Co2PdSi2 [No. 127], (100) surface, 9.9 Å thick layer by HSE06 -> computed Eg 0.00 eV
SrCaMg2Ag4 [No. 25], +2.4% biaxial (010) strain at constant perpendicular cell length by HSE06 -> computed Eg 0.00 eV
Sn2V2SSe7 [No. 156] by r2SCAN+D3(BJ) -> computed Eg 0.00 eV
Ti2Ni3As4 [No. 187] by r2SCAN+rVV10 -> computed Eg 0.00 eV
Sr2CoWO6 [Fm-3m], +1.6% biaxial strain in the (001) plane by PBEsol -> computed Eg 0.00 eV
CePdCuSi2 [I-4m2] by r2SCAN -> computed Eg 0.00 eV
Ga2Al4O9 [No. 165] by GW (G0W0 from r2SCAN) -> computed Eg 7.83 eV
Hf5Ru4Zn [P4/mmm], (110) surface, 9.1 Å film by HSE06 -> computed Eg 0.00 eV